Computed values

[r²SCAN+rVV10] BaAuAmSe3 (#63): ΔE_hull = 0.0 meV atom⁻¹, cohesive energy (E_coh) = 4.39 eV atom⁻¹, density of states at the Fermi energy = 0.57 per eV per atom, Sommerfeld constant without mass enhancement = 8.10 mJ/(mol K²), ρ = 8.34 g/cm^3, ΔHf (incl. SOC) = -1.608 eV atom⁻¹
[r²SCAN+U] Ba3CuFe2O9 (#164): ΔE_hull = 100 meV atom⁻¹, density of states at the Fermi energy = 0.38 per eV per atom, Sommerfeld constant without mass enhancement = 13.3 mJ/(mol K²), ρ = 6.54 g/cm^3
[r²SCAN+rVV10] RuIBr2 (#38): ΔE_hull = 6 meV atom⁻¹, cohesive energy (E_coh) = 3.09 eV atom⁻¹, density of states at the Fermi energy = 0.34 per eV per atom, Sommerfeld constant without mass enhancement = 3.20 mJ/(mol K²), ρ = 5.53 g/cm^3, ΔHf (incl. SOC) = -0.312 eV atom⁻¹
[r²SCAN] SmAu3Al7 (R-3c) (remark: 4f levels left out): ΔE_hull = 5 meV atom⁻¹, density of states at the Fermi energy = 0.18 per eV per atom, Sommerfeld constant without mass enhancement = 4.6 mJ/(mol K²), ρ = 7.78 g/cm^3, ΔHf (incl. SOC) = -0.574 eV atom⁻¹
[r²SCAN] BaGa2Sn (#62): ΔE_hull = 67 meV atom⁻¹, cohesive energy (E_coh) = 3.26 eV atom⁻¹, density of states at the Fermi energy = 0.27 per eV per atom, Sommerfeld constant without mass enhancement = 2.56 mJ/(mol K²), ρ = 6.01 g/cm^3, ΔHf (incl. SOC) = -0.512 eV atom⁻¹
[r²SCAN] Ba6IrF (R-3): ΔE_hull = 105 meV atom⁻¹, cohesive energy (E_coh) = 3.36 eV atom⁻¹, density of states at the Fermi energy = 0.52 per eV per atom, Sommerfeld constant without mass enhancement = 9.76 mJ/(mol K²), ρ = 4.69 g/cm^3, ΔHf (incl. SOC) = -0.816 eV atom⁻¹
[r²SCAN+rVV10] La4Bi2SeS (Imma): ΔE_hull = 44 meV atom⁻¹, cohesive energy (E_coh) = 5.27 eV atom⁻¹, density of states at the Fermi energy = 0.36 per eV per atom, Sommerfeld constant without mass enhancement = 6.80 mJ/(mol K²), ρ = 7.19 g/cm^3, ΔHf (incl. SOC) = -1.789 eV atom⁻¹
[r²SCAN] Ba2Pt6SnB (#166): ΔE_hull = 34 meV atom⁻¹, cohesive energy (E_coh) = 5.47 eV atom⁻¹, density of states at the Fermi energy = 0.25 per eV per atom, Sommerfeld constant without mass enhancement = 5.8 mJ/(mol K²), ρ = 12.85 g/cm^3, ΔHf (incl. SOC) = -0.663 eV atom⁻¹
[r²SCAN] Hf6PtIn2 (#189): ΔE_hull = 0.0 meV atom⁻¹, cohesive energy (E_coh) = 5.84 eV atom⁻¹, density of states at the Fermi energy = 0.72 per eV per atom, Sommerfeld constant without mass enhancement = 15.30 mJ/(mol K²), ρ = 12.89 g/cm^3, ΔHf (incl. SOC) = -0.438 eV atom⁻¹
[r²SCAN] Ca2Ni2Ir (#15): ΔE_hull = 69 meV atom⁻¹, cohesive energy (E_coh) = 4.35 eV atom⁻¹, density of states at the Fermi energy = 0.60 per eV per atom, Sommerfeld constant without mass enhancement = 7.05 mJ/(mol K²), ρ = 6.85 g/cm^3, ΔHf (incl. SOC) = -0.229 eV atom⁻¹
[r²SCAN] CaYAg3 (#63): ΔE_hull = 72 meV atom⁻¹, cohesive energy (E_coh) = 3.20 eV atom⁻¹, density of states at the Fermi energy = 0.65 per eV per atom, Sommerfeld constant without mass enhancement = 7.65 mJ/(mol K²), ρ = 6.29 g/cm^3
[r²SCAN] Mg4RhPt (C2/m): ΔE_hull = 34 meV atom⁻¹, cohesive energy (E_coh) = 3.54 eV atom⁻¹, density of states at the Fermi energy = 0.28 per eV per atom, Sommerfeld constant without mass enhancement = 3.90 mJ/(mol K²), ρ = 6.36 g/cm^3, ΔHf (incl. SOC) = -0.536 eV atom⁻¹
[r²SCAN] MnRhAs (#189): ΔE_hull = 0.0 meV atom⁻¹, cohesive energy (E_coh) = 4.36 eV atom⁻¹, density of states at the Fermi energy = 0.54 per eV per atom, Sommerfeld constant without mass enhancement = 3.81 mJ/(mol K²), ρ = 8.58 g/cm^3
[r²SCAN+rVV10] La7CuBr12 (#148): ΔE_hull = 53 meV atom⁻¹, cohesive energy (E_coh) = 4.41 eV atom⁻¹, density of states at the Fermi energy = 0.40 per eV per atom, Sommerfeld constant without mass enhancement = 19.0 mJ/(mol K²), ρ = 4.84 g/cm^3
[r²SCAN] Ti5Rh6Al (Immm): ΔE_hull = 14 meV atom⁻¹, cohesive energy (E_coh) = 5.86 eV atom⁻¹, density of states at the Fermi energy = 0.67 per eV per atom, Sommerfeld constant without mass enhancement = 19.0 mJ/(mol K²), ρ = 8.44 g/cm^3
[r²SCAN] Mg12AgIn3 (P4/mmm): ΔE_hull = 16 meV atom⁻¹, cohesive energy (E_coh) = 2.01 eV atom⁻¹, density of states at the Fermi energy = 0.36 per eV per atom, Sommerfeld constant without mass enhancement = 13.4 mJ/(mol K²), ρ = 3.57 g/cm^3
[r²SCAN] LaIrCN (#129): ΔE_hull = 192 meV atom⁻¹, cohesive energy (E_coh) = 6.47 eV atom⁻¹, density of states at the Fermi energy = 0.26 per eV per atom, Sommerfeld constant without mass enhancement = 2.48 mJ/(mol K²), ρ = 10.74 g/cm^3, ΔHf (incl. SOC) = -0.600 eV atom⁻¹
[r²SCAN+rVV10] La4SbAs2Te (#10): ΔE_hull = 4 meV atom⁻¹, cohesive energy (E_coh) = 5.34 eV atom⁻¹, density of states at the Fermi energy = 0.29 per eV per atom, Sommerfeld constant without mass enhancement = 5.44 mJ/(mol K²), ρ = 6.25 g/cm^3, ΔHf (incl. SOC) = -1.801 eV atom⁻¹
[r²SCAN] Y2AgGa8 (#123): ΔE_hull = 86 meV atom⁻¹, cohesive energy (E_coh) = 3.42 eV atom⁻¹, density of states at the Fermi energy = 0.34 per eV per atom, Sommerfeld constant without mass enhancement = 8.7 mJ/(mol K²), ρ = 6.62 g/cm^3
[r²SCAN] Sc7GaS5 (#63): ΔE_hull = 5 meV atom⁻¹, cohesive energy (E_coh) = 5.29 eV atom⁻¹, density of states at the Fermi energy = 0.60 per eV per atom, Sommerfeld constant without mass enhancement = 18.2 mJ/(mol K²), ρ = 3.73 g/cm^3
[r²SCAN] Ta2Nb2C3 (#12): ΔE_hull = 31 meV atom⁻¹, cohesive energy (E_coh) = 8.05 eV atom⁻¹, density of states at the Fermi energy = 0.39 per eV per atom, Sommerfeld constant without mass enhancement = 6.37 mJ/(mol K²), ρ = 11.1 g/cm^3, ΔHf (incl. SOC) = -0.675 eV atom⁻¹
[r²SCAN] Mn4FeGe3 (P-31m): ΔE_hull = 0.0 meV atom⁻¹, cohesive energy (E_coh) = 3.83 eV atom⁻¹, density of states at the Fermi energy = 0.38 per eV per atom, Sommerfeld constant without mass enhancement = 7.12 mJ/(mol K²), ρ = 7.39 g/cm^3
[r²SCAN] Y2Cr2C3 (C2/m): ΔE_hull = 0.0 meV atom⁻¹, cohesive energy (E_coh) = 5.78 eV atom⁻¹, density of states at the Fermi energy = 0.41 per eV per atom, Sommerfeld constant without mass enhancement = 6.72 mJ/(mol K²), ρ = 5.59 g/cm^3
[r²SCAN] V2NiRu (P4/mmm): ΔE_hull = 107 meV atom⁻¹, cohesive energy (E_coh) = 5.29 eV atom⁻¹, density of states at the Fermi energy = 0.91 per eV per atom, Sommerfeld constant without mass enhancement = 8.56 mJ/(mol K²), ρ = 8.63 g/cm^3
[r²SCAN] PtAu3 (#166): ΔE_hull = 10 meV atom⁻¹, cohesive energy (E_coh) = 3.98 eV atom⁻¹, density of states at the Fermi energy = 0.37 per eV per atom, Sommerfeld constant without mass enhancement = 3.48 mJ/(mol K²), ρ = 19.33 g/cm^3, ΔHf (incl. SOC) = 0.008 eV atom⁻¹
[r²SCAN] Y2NiRh (#225): ΔE_hull = 36 meV atom⁻¹, cohesive energy (E_coh) = 5.17 eV atom⁻¹, density of states at the Fermi energy = 0.53 per eV per atom, Sommerfeld constant without mass enhancement = 5.00 mJ/(mol K²), ρ = 7.19 g/cm^3
[r²SCAN] ordered NiPtGe0.5Si0.5 (#99): ΔE_hull = 5 meV atom⁻¹, cohesive energy (E_coh) = 5.38 eV atom⁻¹, density of states at the Fermi energy = 0.11 per eV per atom, Sommerfeld constant without mass enhancement = 0.81 mJ/(mol K²), ρ = 12.84 g/cm^3, ΔHf (incl. SOC) = -0.488 eV atom⁻¹
[r²SCAN] CaMgZn (P4/nmm): ΔE_hull = 27 meV atom⁻¹, cohesive energy (E_coh) = 1.95 eV atom⁻¹, density of states at the Fermi energy = 0.56 per eV per atom, Sommerfeld constant without mass enhancement = 3.96 mJ/(mol K²), ρ = 2.90 g/cm^3
[r²SCAN] Ba2AgIn2 (#12): ΔE_hull = 49 meV atom⁻¹, cohesive energy (E_coh) = 2.81 eV atom⁻¹, density of states at the Fermi energy = 0.55 per eV per atom, Sommerfeld constant without mass enhancement = 6.50 mJ/(mol K²), ρ = 6.20 g/cm^3
[r²SCAN] Mn3RuIr12 (#123): ΔE_hull = 10 meV atom⁻¹, cohesive energy (E_coh) = 6.53 eV atom⁻¹, density of states at the Fermi energy = 0.80 per eV per atom, Sommerfeld constant without mass enhancement = 30.1 mJ/(mol K²), ρ = 19.12 g/cm^3, ΔHf (incl. SOC) = -0.197 eV atom⁻¹
[r²SCAN] YZrIr (Pnma): ΔE_hull = 0.0 meV atom⁻¹, cohesive energy (E_coh) = 6.47 eV atom⁻¹, density of states at the Fermi energy = 0.85 per eV per atom, Sommerfeld constant without mass enhancement = 5.97 mJ/(mol K²), ρ = 9.21 g/cm^3, ΔHf (incl. SOC) = -0.830 eV atom⁻¹
[r²SCAN] Ti2PtN (#166): ΔE_hull = 78 meV atom⁻¹, cohesive energy (E_coh) = 6.36 eV atom⁻¹, density of states at the Fermi energy = 0.52 per eV per atom, Sommerfeld constant without mass enhancement = 4.92 mJ/(mol K²), ρ = 9.99 g/cm^3, ΔHf (incl. SOC) = -1.392 eV atom⁻¹